Calculated properties

Within PBEsol+DMFT, NiNb [Pm-3m] is found to have an electronic heat capacity coefficient γ of 8.284 mJ/(mol K²). When unstrained Nb3Si (A15, Pm-3n) is measured, the Sommerfeld coefficient is 24 mJ/(mol K²). A15 Nb3Si (+0.8% [001] uniaxial strain) was studied in PBEsol+DMFT, where its electronic heat capacity coefficient γ equals 13.732 mJ/(mol K²). Within PBEsol, the gallium aluminum arsenide GaAl5As6 [C222] is found to have a lowest optical phonon at the zone centre (negative if imaginary) of 79.21 cm⁻¹, a mean linear thermal expansion coefficient at 300 K of 4.206 10⁻⁶/K, a mean Grüneisen parameter at 300 K of 0.561, a heat capacity at constant pressure at 300 K of 267.8 J/(mol K) and an entropy at 298.15 K of 342.1 J/(mol K). the sodium molybdenum chloride NaMoCl6 [R-3] (+2% [0001] uniaxial strain) was studied in PBEsol+DMFT, where its electronic heat capacity coefficient γ equals 52.784 mJ/(mol K²).